Calculated properties

## LaNiBi (space group F-43m)
DFT-r2SCAN results
first-order pressure coefficient of the electronic gap: 6.5 meV/GPa
calculated hydrostatic deformation potential of the gap (dE_g/dlnV): -0.50 eV
calculated volume deformation potential of the minimum direct band gap: -6.47 eV
bulk modulus (K): 76.7 GPa

## C14H15NO3 (space group P21)
r2SCAN+rVV10 results
first-order pressure coefficient of the electronic gap: -110 meV/GPa
calculated hydrostatic deformation potential of the gap (dE_g/dlnV): 1.23 eV
calculated volume deformation potential of the minimum direct band gap: 1.07 eV
bulk modulus (K): 11.2 GPa

## LuMnO3 (space group Pnma)
r2SCAN+U results
first-order pressure coefficient of the electronic gap: -19.7 meV/GPa
calculated hydrostatic deformation potential of the gap (dE_g/dlnV): 3.58 eV
calculated volume deformation potential of the minimum direct band gap: 3.56 eV
volume dependence of the magnetic moment, ∂ln m/∂ln V: 0.16
bulk modulus (K): 181 GPa

## Pb2TmSbO6 (space group C2/c)
DFT-r2SCAN results
remark: 4f levels left out
first-order pressure coefficient of the electronic gap: -17.7 meV/GPa
calculated hydrostatic deformation potential of the gap (dE_g/dlnV): 2.22 eV
calculated volume deformation potential of the minimum direct band gap: 2.22 eV
bulk modulus (K): 126 GPa

## Ba2SrMoO6 (space group P21/c)
DFT-r2SCAN results
first-order pressure coefficient of the electronic gap: 3.9 meV/GPa
calculated hydrostatic deformation potential of the gap (dE_g/dlnV): -0.43 eV
calculated volume deformation potential of the minimum direct band gap: -1.77 eV
bulk modulus (K): 111 GPa

## C10H6AgNO2 (space group C2/c)
r2SCAN+rVV10 results
first-order pressure coefficient of the electronic gap: -78.2 meV/GPa
calculated hydrostatic deformation potential of the gap (dE_g/dlnV): 1.36 eV
calculated volume deformation potential of the minimum direct band gap: 1.52 eV
bulk modulus (K): 17.3 GPa

## C8H2CdCl2O4 (space group P21/c)
r2SCAN+rVV10 results
first-order pressure coefficient of the electronic gap: -134 meV/GPa
calculated hydrostatic deformation potential of the gap (dE_g/dlnV): 1.92 eV
calculated volume deformation potential of the minimum direct band gap: 2.18 eV
bulk modulus (K): 14.4 GPa

## NaBa2Cu3S5 (space group C2/m)
DFT-r2SCAN results
first-order pressure coefficient of the electronic gap: -37.5 meV/GPa
calculated hydrostatic deformation potential of the gap (dE_g/dlnV): 1.99 eV
calculated volume deformation potential of the minimum direct band gap: 1.75 eV
bulk modulus (K): 53.1 GPa